When GaSbO4 (tetragonal, P42/mnm) is measured, the density is 6.54 g/cm³ (powder, experimental density). According to r²SCAN, GaSbO4 (I41md) has a shear modulus μ of 110 GPa, an elastic modulus of 283 GPa, a ν of 0.28, a mass density of 6.58 g/cm^3, a K of 211 GPa and a universal anisotropy index A^U of 1.2.
According to r²SCAN, ScTiSnN (P-3m1) has a shear modulus μ of 86.1 GPa, an elastic modulus of 212 GPa, a ν of 0.23, a mass density of 5.98 g/cm^3, a K of 132 GPa and a universal anisotropy index A^U of 0.03.
At the r²SCAN+rVV10 level, monoclinic C10H12MnN2O6 (C2/c, monoclinic) shows a shear modulus μ of 11.8 GPa, an elastic modulus of 30.7 GPa, a ν of 0.30, a mass density of 2.02 g/cm^3, a K of 18.9 GPa and a universal anisotropy index A^U of 7.1.
At the r²SCAN+rVV10 level, tetragonal Li2ZnSnTe4 (lithium zinc tin telluride) (I-42m, tetragonal) shows a shear modulus μ of 13 GPa and an elastic modulus of 34 GPa.
At the r²SCAN level, Ta2VRh (Ama2) shows a shear modulus μ of 113 GPa, an elastic modulus of 292 GPa, a ν of 0.29, a mass density of 13.5 g/cm^3, a K of 234 GPa and a universal anisotropy index A^U of 0.51.
According to r²SCAN, orthorhombic Fe-Pd-Zn compound Fe2Pd6Zn (Fmmm, orthorhombic) has a shear modulus μ of 48.5 GPa, an elastic modulus of 133 GPa, a ν of 0.37, a mass density of 10.5 g/cm^3, a K of 169 GPa and a universal anisotropy index A^U of 3.0.
According to r²SCAN, cubic Ta-Ir compound Ta7Ir (Pm-3, cubic) has a shear modulus μ of 97.2 GPa, an elastic modulus of 255 GPa, a ν of 0.31, a mass density of 17.2 g/cm^3, a K of 229 GPa and a universal anisotropy index A^U of 0.15.
According to r²SCAN, BaMg5As4 (P-3m1) has a shear modulus μ of 28 GPa and an elastic modulus of 71 GPa.
According to r²SCAN, monoclinic Ca2Pd3Si2 (calcium palladium silicide) (C2/m, monoclinic) has a shear modulus μ of 37.2 GPa, an elastic modulus of 95.7 GPa, a ν of 0.28, a mass density of 5.67 g/cm^3, a K of 73.2 GPa and a universal anisotropy index A^U of 0.64.
At the r²SCAN level, SrAlSi2 (P-3m1) shows a shear modulus μ of 39.1 GPa, an elastic modulus of 96.3 GPa, a ν of 0.23, a mass density of 3.10 g/cm^3, a K of 57.9 GPa and a universal anisotropy index A^U of 0.62.
According to r²SCAN, tetragonal La2AgO2 (lanthanum silver oxide) (I4/mmm, tetragonal) has a shear modulus μ of 21.9 GPa, an elastic modulus of 58.7 GPa, a ν of 0.34, a mass density of 6.31 g/cm^3, a K of 60.4 GPa and a universal anisotropy index A^U of 4.1.
At the r²SCAN level, triclinic TiMo6S8 (titanium molybdenum sulfide) (P1, triclinic) shows a shear modulus μ of 44 GPa and an elastic modulus of 115 GPa.
According to r²SCAN+U, triclinic ScZrV2O6 (scandium zirconium vanadium oxide) (P1, triclinic) has a shear modulus μ of 79.0 GPa, an elastic modulus of 208 GPa, a ν of 0.31, a mass density of 4.89 g/cm^3, a K of 185 GPa and a universal anisotropy index A^U of 0.15.
According to r²SCAN, rhombohedral MnCN2 (manganese carbodiimide) (R-3m, rhombohedral) has a shear modulus μ of 32.3 GPa, an elastic modulus of 87.7 GPa, a ν of 0.36, a mass density of 3.46 g/cm^3, a K of 93.2 GPa and a universal anisotropy index A^U of 4.2.
According to r²SCAN+rVV10, La2SnTe (C2/c) has a shear modulus μ of 28.9 GPa, an elastic modulus of 73.1 GPa, a ν of 0.27, a mass density of 6.24 g/cm^3, a K of 52.2 GPa and a universal anisotropy index A^U of 2.0.
At the r²SCAN level, tetragonal Zr2MnIr5B2 (zirconium manganese iridium boride) (P4/mbm, tetragonal) shows a shear modulus μ of 117 GPa and an elastic modulus of 305 GPa.
Measurements on CsPbCl3 (Pm-3m) find a shear modulus of 5.67 GPa (cubic perovskite, single crystal, 323 K, isotropic Hill average from single-crystal elastic constants, ultrasonic pulse), a Poisson's ratio of 0.373 (cubic perovskite, single crystal, 323 K, isotropic Hill average from single-crystal elastic constants, ultrasonic pulse), a density of 4.168 g/cm³ (cubic perovskite, 323 K, X-ray density) and a bulk modulus of 20.5 GPa (cubic perovskite, single crystal, 323 K, adiabatic, Hill average from single-crystal elastic constants, ultrasonic pulse). According to r²SCAN+rVV10, cubic perovskite cesium lead chloride has a shear modulus μ of 11.0 GPa, an elastic modulus of 29.1 GPa, a ν of 0.32, a mass density of 4.16 g/cm^3, a K of 26.6 GPa and a universal anisotropy index A^U of 4.0.
At the r²SCAN+rVV10 level, Ba2PtIn (Cm) shows a shear modulus μ of 5.5 GPa, an elastic modulus of 14.9 GPa, a ν of 0.36, a mass density of 5.96 g/cm^3, a K of 12.1 GPa and a universal anisotropy index A^U of 6.6.
At the r²SCAN level, monoclinic Fe-Rh-Ir compound Fe4Rh2Ir3 (C2/m, monoclinic) shows a shear modulus μ of 117 GPa, an elastic modulus of 302 GPa, a ν of 0.29, a mass density of 13.9 g/cm^3, a K of 241 GPa and a universal anisotropy index A^U of 0.89.
According to r²SCAN, tetragonal CuAu2TaTe4 (copper gold tantalum telluride) (P-42c, tetragonal) has a shear modulus μ of 19 GPa and an elastic modulus of 47 GPa.
According to r²SCAN, hexagonal Zr-Al-Pb compound Zr5AlPb3 (P6_3/mcm, hexagonal) has a shear modulus μ of 66.4 GPa, an elastic modulus of 165 GPa, a ν of 0.24, a mass density of 9.15 g/cm^3, a K of 106 GPa and a universal anisotropy index A^U of 0.03.
According to r²SCAN, tetragonal V-Ni-Sn compound VNi15Sn4 (P4/mmm, tetragonal) has a shear modulus μ of 93 GPa and an elastic modulus of 241 GPa.
According to r²SCAN+U, FeRuO4 (I41md) has a shear modulus μ of 89.2 GPa, an elastic modulus of 235 GPa, a ν of 0.32, a mass density of 5.81 g/cm^3, a K of 212 GPa and a universal anisotropy index A^U of 3.0.
At the r²SCAN level, orthorhombic Tb2Ru3Ge5 (terbium ruthenium germanide) (Ibam, orthorhombic) shows a shear modulus μ of 77.6 GPa, an elastic modulus of 198 GPa, a ν of 0.28, a mass density of 9.32 g/cm^3, a K of 148 GPa and a universal anisotropy index A^U of 0.13.
At the r²SCAN+rVV10 level, Mg3N6Te2 (R-3) shows a shear modulus μ of 67 GPa and an elastic modulus of 171 GPa.
At the r²SCAN level, hexagonal Ca-Y-Al compound CaYAl (P6_3/mmc, hexagonal) shows a shear modulus μ of 34.5 GPa, an elastic modulus of 82.5 GPa, a ν of 0.19, a mass density of 3.14 g/cm^3, a K of 44.4 GPa and a universal anisotropy index A^U of 0.07.
According to r²SCAN, monoclinic Na2ZrO3 (sodium zirconate) (C2/m, monoclinic) has a shear modulus μ of 59 GPa and an elastic modulus of 146 GPa.
According to r²SCAN, orthorhombic Co-Pt compound CoPt3 (Cmmm, orthorhombic) has a shear modulus μ of 98.9 GPa, an elastic modulus of 262 GPa, a ν of 0.32, a mass density of 18.4 g/cm^3, a K of 245 GPa and a universal anisotropy index A^U of 0.35.
At the r²SCAN+rVV10 level, orthorhombic GeOsS (Pmn2_1, orthorhombic) shows a shear modulus μ of 132 GPa and an elastic modulus of 318 GPa.
According to r²SCAN, Ni5SbSe2 (I4/mmm) has a shear modulus μ of 25 GPa and an elastic modulus of 61 GPa.
According to r²SCAN, triclinic La4OsSi5O18 (P1, triclinic) has a shear modulus μ of 28 GPa and an elastic modulus of 74 GPa.
According to r²SCAN, rhombohedral La-Mg-Ag compound LaMg6Ag (R-3m, rhombohedral) has a shear modulus μ of 20.0 GPa, an elastic modulus of 51.6 GPa, a ν of 0.29, a mass density of 3.37 g/cm^3, a K of 40.4 GPa and a universal anisotropy index A^U of 1.2.